In4AsP3 [P-43m] by r2SCAN + spin-orbit coupling (remark: The undoped crystal's own electrons and holes change the coefficient by 10 μV/K or more up to 10¹⁸ per cm³ at 900 K, and the second set's often at heavier doping and lower temperature too. Those values hang on the gap, and on giving electrons and holes the same relaxation time. r2SCAN usually makes a gap too narrow. HSE06 gives these bands a gap of 1.10 eV) → 600 K thermoelectric power (TEP) without doping -476 μV K⁻¹, 900 K thermoelectric power (TEP) without doping -293 μV K⁻¹
CoSb2 [I4/mcm] by HSEsol (remark: without LO-TO splitting) → highest-frequency Γ mode without LO–TO splitting 175 cm⁻¹
alpha-zinc diphosphide [P4_32_12], S dopant on a P site, 8b position, fractional coordinates 0.01, 0.02, 0.37, optimal growth conditions for forming the defect by r2SCAN with HSE06 band edges → formation energy (E_F = E_g/2) 1.43 eV
VMo2 [P-3m1] by PET-OMat-S (machine-learned potential) → wavenumber of the lowest-lying optical phonon at the Brillouin zone centre (negative if imaginary) 210.4 cm⁻¹
Zr3Co2Ir [Cmmm] by r2SCAN → unscreened intraband plasma energy 4.36 eV, lowest principal unscreened plasma frequency 3.69 eV, first (lowest) plasmon energy 14.91 eV, solar absorptivity of the opaque material 47 %, visible light transmission (VLT) through a 10 nm film 25 %, width of the photon-energy range with hyperbolic dispersion 0.00 eV
BaMg3TiN4 [Cm], K dopant on a Ba site by HSE06 (remark: further charges may be stable) → transition level ε(-1/0) measured from the VBM 0.58 eV, transition level ε(-1/0) measured down from the CBM 2.75 eV
AlRhF6 [R-3], T/K = 600 by r2SCAN → lattice contribution to the thermal conductivity along a within one grain of size 100 nm 6.1 W/mK, b-axis lattice thermal conductivity of a single 100 nm grain 6.1 W/mK, lattice thermal conductivity along the c axis within a single 100 nm grain 8.6 W/mK
Pt2AgGa [P4/mmm] by r2SCAN → V/N 15.4 Å³ per atom
Sc2Zr3NbN6 [C2/m] by r2SCAN → single-crystal elastic constant C46 29.2 GPa
rock salt calcium sulfide, Y dopant on a Ca site by r2SCAN with HSE06 band edges → transition level ε(0/+1) measured from the VBM 3.37 eV, transition level ε(0/+1) measured down from the CBM 0.05 eV
PdSnF6 [P-31c] by r2SCAN → mean force-constant self-term for Pd 215 N/m, mean force-constant self-term for Sn 538 N/m, mean force-constant self-term for F 134 N/m
BiIn2SbO8 [Cmmm] by r2SCAN → effective longitudinal optical phonon frequency 58 meV
La4N2S3 [Pnnm], T/K = 600 by r2SCAN → frequency at 50% cumulative lattice thermal conductivity for 100 nm grains 58 cm⁻¹, frequency at 90% cumulative lattice thermal conductivity for 100 nm grains 233 cm⁻¹
Ba2CaMg3F12 [R-3m] by HSE06 → computed band gap 8.88 eV
dicalcium plumbide [Pnma], (100) facet, d_slab = 7.4 Å by vdW-DF2 (remark: doubtful: it includes the strain energy of another functional's geometry) → surface energy γ 0.50 J/m²
Co3Pd3Pt2 [Cmmm] by r2SCAN + spin-orbit coupling → orbital magnetic moment of platinum with spins along the b axis 0.112 μ_B, Pt orbital moment for magnetization along the a axis 0.111 μ_B